crystal	space group	method	result
Na4CaP6O18	No. 15	DFT-r2SCAN	mean Bader basin volume (Na) 9.0 Å³; mean Bader basin volume (Ca) 12.1 Å³; mean Bader basin volume (P) 2.9 Å³; mean Bader basin volume (O) 16.8 Å³
YCu2GaGe	P4/nmm	DFT-r2SCAN	mean Bader basin volume (Y) 15.6 Å³; mean Bader basin volume (Cu) 15.3 Å³; mean Bader basin volume (Ga) 17.0 Å³; mean Bader basin volume (Ge) 19.8 Å³
CuMn2O6	P-31m	r2SCAN+U+rVV10	mean Bader basin volume (Cu) 7.9 Å³; mean Bader basin volume (Mn) 6.8 Å³; mean Bader basin volume (O) 11.5 Å³
NaLi2RhH6	No. 164	DFT-r2SCAN	mean Bader basin volume (Na) 11.1 Å³; mean Bader basin volume (Li) 3.9 Å³; mean Bader basin volume (Rh) 19.5 Å³; mean Bader basin volume (H) 11.0 Å³
CaSnSb	P4/nmm	r2SCAN+rVV10	mean Bader basin volume (Ca) 15.1 Å³; mean Bader basin volume (Sn) 32.2 Å³; mean Bader basin volume (Sb) 44.8 Å³
TiPd14In	No. 123	DFT-r2SCAN	mean Bader basin volume (Ti) 9.5 Å³; mean Bader basin volume (Pd) 15.7 Å³; mean Bader basin volume (In) 13.8 Å³
TiTaPdCu	No. 99	DFT-r2SCAN	mean Bader basin volume (Ti) 10.2 Å³; mean Bader basin volume (Ta) 18.6 Å³; mean Bader basin volume (Pd) 18.5 Å³; mean Bader basin volume (Cu) 13.4 Å³
AuSH	Aem2	r2SCAN+rVV10	mean Bader basin volume (Au) 25.8 Å³; mean Bader basin volume (H) 5.2 Å³; mean Bader basin volume (S) 22.5 Å³